Within r2SCAN+rVV10 with HSE06 band edges, interstitial Bi in orthorhombic dibismuth triselenide is found to have an emission width at 300 K (hole capture at charge +1) of 0.29 eV.

A Sb vacancy in BiBaSbO<sub>6</sub> (space group P-31c) was studied in r2SCAN with HSE06 band edges, where its emission width at 300 K (electron capture at charge +2) equals 0.54 eV.

Within r2SCAN with HSE06 band edges, Li on Sr's site in Sr3Al3Ge2SbO14 (space group P321) (remark: further charges may be stable) is found to have an emission width at 300 K (electron capture at charge 0) of 0.71 eV.

Within r2SCAN with HSE06 band edges, a H vacancy in RuMg<sub>2</sub>LiH<sub>7</sub> (space group P6<sub>3</sub>/mmc) (Wyckoff 2c, x = 1/3, y = 2/3, z = 0.25) (remark: further charges may be stable) is found to have an emission width at 300 K (hole capture at charge 0) of 0.65 eV.

V on Be's site in Be2TeS (space group I-42d) was studied in r2SCAN with HSE06 band edges (remark: further charges may be stable), where its emission width at 300 K (electron capture at charge +1) equals 0.31 eV.

A K vacancy in KAuI<sub>4</sub>O<sub>12</sub> (space group C2) was studied in r2SCAN with HSE06 band edges (remark: further charges may be stable), where its emission width at 300 K (electron capture at charge 0) equals 0.71 eV.

Mo substituting for Nb in R-diniobium pentoxide was studied in r2SCAN with HSE06 band edges (remark: further charges may be stable), where its emission width at 300 K (hole capture at charge 0) equals 0.65 eV.

Within r2SCAN with HSE06 band edges, Mg on Lu's site in Lu5GaS9 (space group P-1) (site 2i at 0.25 0.49 0.01) (remark: further charges may be stable) is found to have an emission width at 300 K (electron capture at charge 0) of 0.42 eV.

Interstitial Bi in α-dibismuth trimolybdenum dodecaoxide was studied in r2SCAN with HSE06 band edges (remark: further charges may be stable), where its emission width at 300 K (hole capture at charge +2) equals 0.63 eV.

Fe substituting for Mg in Cd<sub>3</sub>Mg<sub>2</sub>TeS<sub>4</sub> (space group I-4m2) was studied in r2SCAN+rVV10 with HSE06 band edges, where its emission width at 300 K (electron capture at charge +1) equals 0.33 eV.

Al substituting for Sn in dolomite-type MgSnB<sub>2</sub>O<sub>6</sub> was studied in r2SCAN with HSE06 band edges (remark: further charges may be stable), where its emission width at 300 K (electron capture at charge 0) equals 0.88 eV.

Within r2SCAN with HSE06 band edges, a N vacancy in magnesium tin nitride (space group Pna2<sub>1</sub>) (site at 0.09 0.13 0.38, multiplicity 4, Wyckoff letter a) is found to have an emission width at 300 K (electron capture at charge +2) of 0.44 eV.

Within r2SCAN with HSE06 band edges, Zr substituting for Y in YBaKSi<sub>2</sub>O<sub>7</sub> (space group P2<sub>1</sub>/c) is found to have an emission width at 300 K (hole capture at charge 0) of 0.78 eV.

Within r2SCAN+rVV10 with HSE06 band edges, Te vacancy in rock-salt PbTe (space group Fm-3m) (remark: further charges may be stable) is found to have an emission width at 300 K (hole capture at charge 0) of 0.26 eV.

Within r2SCAN with HSE06 band edges, a Na vacancy in Ga<sub>2</sub>Na<sub>2</sub>GeO<sub>6</sub> (space group C2/m) (remark: further charges may be stable) is found to have an emission width at 300 K (electron capture at charge 0) of 0.74 eV.

Within r2SCAN+rVV10 with HSE06 band edges, S substituting for As in Ba<sub>3</sub>As<sub>14</sub> (space group P2<sub>1</sub>/c) (Wyckoff 4e, x = 0.39, y = 0.56, z = 0.82) is found to have an emission width at 300 K (hole capture at charge 0) of 0.36 eV.